We ran r2SCAN+U on VPO4·H2O (#15) and found that its calculated direct gap Eg^dir is 1.79 eV.
When Hg4Ge23 (#223) is calculated with r2SCAN+rVV10, the calculated direct gap Eg^dir is 0.86 eV.
We ran DFT-HSE06 on CsLiLaCl5 (#15) and found that its calculated direct gap Eg^dir is 6.29 eV and its calculated Eg (with SOC) is 6.19 eV.
We ran r2SCAN+U on ErNi2ScO5 (#2) (remark: 4f levels left out) and found that its calculated direct gap Eg^dir is 3.68 eV.